DFT results

Task: estimate the MACE-MPA-0+D3(BJ) (machine-learned potential) result for Ag₂HgSiTe₄ [I-42m].
Answer: unit cell volume (Z = 2) 497.7 Å³ and volume per atom 31.11 Å³

Q: What does PET-OMat-S (machine-learned potential) give for ScNbSn4 [I422]?
A: The unit-cell volume is 288.4 Å³, the number of atoms in the cell is 12 and the volume per atom is 24.04 Å³.

Q: What does MACE-MPA-0 (machine-learned potential) give for PbRu₂HfO₆ [P4/mmm]?
A: The conventional cell volume is 121.5 Å³ and the number of atoms in the cell is 10.

Task: estimate the r2SCAN+U+rVV10 result for Hg₂CoBr₆ [C2/c].
Answer: unit cell volume 1106 Å³ and number of formula units Z 4